We ran r²SCAN on YSc2Cu4Si4 in Immm, #71 and found that its average interband ε₂ between 800 and 2500 nm is 20.

When the zinc-gallium pair (Zn_{In}–Ga_{In}) in c-In2O3 is calculated with r²SCAN (remark: the host may rearrange around Ga_In–Zn_In(+1)), the (+1/0) defect level above the top of the valence band is 0.06 eV.

When the Pt2CuZn (101) surface in I4/mmm, #139 (top layer a half-occupied layer of Zn, then Pt) is calculated with r²SCAN, the WF is 4.8 eV.

When a silicon dopant on a vanadium site (Si_{V}) in IrV3O9 in C2/c, #15 (site 8f at 0.12 0.1 0.18) is calculated with HSE (remark: further charges may be stable), the (0/−1) defect level above the top of the valence band is 0.63 eV and the (0/−1) defect level below the bottom of the conduction band is 1.03 eV.

When LaGe3N5 in P212121, #19 is calculated with r2SCAN shifted to the HSE06 gap, the E_onset (direct absorption, α = 1/μm) is 4.14 eV, the calculated excess of the optical onset over the energy gap is 0.18 eV, the E_onset (direct absorption, α = 10/μm) is 4.87 eV, the direct optical absorption coefficient α at λ = 589 nm is 0.00 per μm and the ideal solar cell efficiency for a 0.5 μm thick absorber with direct absorption only is 0.0 %.

We ran r²SCAN on Y2Sc4Al3N3 in C2/c, #15 and found that its Fermi-level DOS projected onto Y 4d orbitals (per eV per Y atom) is 0.34, its Fermi-level DOS projected onto Sc 3d orbitals (per eV per Sc atom) is 0.32, its Fermi-level DOS projected onto Al 3p orbitals (per eV per Al atom) is 0.10 and its Fermi-level DOS projected onto N 2p orbitals (per eV per N atom) is 0.013.

When Rb5ZnO2Te in P4/mmm, #123 is calculated with r2SCAN+rVV10, the site-projected magnetic moment of O is 0.03 μ_B.

We ran r²SCAN on NiPd9Pt2 in P4/mmm and found that its electric field gradient asymmetry η at the nickel nucleus is 0.00.

We ran r²SCAN on Li3BiO4 in P2/c, #13 and found that its formation enthalpy is -1.7 eV/atom.

When Y3ScIn12 in P4/mmm, #123 is calculated with r²SCAN, the volume is 24 Å3/atom.

We ran GGA-PBEsol on MgTiCuZn in F-43m, #216 and found that its electronic DOS in a window of about ±0.2 eV centered on the Fermi energy is 0.521 states/eV per atom, its mean Fermi speed is 4.279 10⁵ m/s, its G_Hill is 56.36 GPa, its Hill-averaged Young's modulus is 143.0 GPa, its C11 is 140.9 GPa and its C12 is 84.20 GPa.

When CuIn2Te4 in C2/m, #12 is calculated with r2SCAN+rVV10, the worst-axis ρ_0λ is 277 ×10⁻¹⁶ Ω m².

We ran r²SCAN on V3CP in Pnma, #62 and found that its mean V Bader volume is 9.3 Å^3, its mean C Bader volume is 10.4 Å^3 and its mean P Bader volume is 17.1 Å^3.

When BaCa2Sb2 in P-3m1, #164 is calculated with HSE06 with spin–orbit coupling, the S_a (undoped, 900 K) is -677 μV/K and the intrinsic Seebeck coefficient along the c axis at 900 K is -205 μV/K.

When InGaVF6 in P312, #149 is calculated with r2SCAN+U, the electric field gradient (EFG) V_zz at indium nuclei is -2.67 ×10²¹ V/m², the electric field gradient asymmetry η at the indium nucleus is 0.00, the In quadrupolar coupling magnitude is 49.8 MHz, the highest NQR transition frequency for In is 8.30 MHz, the electric field gradient (EFG) V_zz at gallium nuclei is 1.29 ×10²¹ V/m² and the electric field gradient asymmetry η at the gallium nucleus is 0.00.

When hexagonal MoC(10-10) deposited on hexagonal AlN(10-10), lattice match 2 is calculated with r2SCAN+rVV10 (remark: this method failed a lab check: work of separation), the interfacial work of separation is 2.16 J/m^2.

We ran HSE on InAsS in P21/m and found that its calculated energy gap is 0.0 eV.

We ran r2SCAN with spin–orbit coupling on hexagonal CsMnF3 in P63/mmc and found that its magnetocrystalline anisotropy coefficient is -0.073 MJ/m³ and its magnetic anisotropy ΔE is -0.039 meV per magnetic atom.

We ran r2SCAN+U on DyMn2O5 in Pbam, #55 and found that its shortest Mn–O bond length is 1.86 Å and its shortest Dy–O bond length is 2.32 Å.

We ran r²SCAN on PdTi4S8 in F-43m, #216 and found that its electric field gradient (EFG) V_zz at palladium nuclei is 0.00 ×10²¹ V/m², its electric field gradient (EFG) V_zz at titanium nuclei is 0.33 ×10²¹ V/m², its electric field gradient asymmetry η at the titanium nucleus is 0.00, its Ti quadrupolar coupling magnitude is 1.98 MHz and its highest NQR transition frequency for Ti is 0.425 MHz.

When Cs2CuNbS4 in Fddd, #70 is calculated with r2SCAN+rVV10, the shortest Nb–S bond length is 2.29 Å, the shortest Cu–S bond length is 2.32 Å and the shortest Cs–S bond length is 3.57 Å.

When LaY2Co6 in P6/mmm, #191 is calculated with r²SCAN, the electric field gradient (EFG) V_zz at lanthanum nuclei is -6.33 ×10²¹ V/m², the electric field gradient asymmetry η at the lanthanum nucleus is 0.00, the La quadrupolar coupling magnitude is 31.5 MHz, the highest NQR transition frequency for La is 6.76 MHz, the electric field gradient (EFG) V_zz at yttrium nuclei is -4.45 ×10²¹ V/m² and the electric field gradient asymmetry η at the yttrium nucleus is 0.00.

We ran r2SCAN+rVV10 with HSE06 band edges on orthorhombic NiSi(111)/trigonal Sm2O2S(01-11) (remark: this method failed a lab check: a barrier's change between two metals on one substrate; 4f levels left out) and found that its electron barrier height is 1.53 eV and its hole barrier height is 2.40 eV.

We ran HSE on HfVTi2S8 in P3m1, #156 and found that its maximum local spin moment is 1.215 μ_B.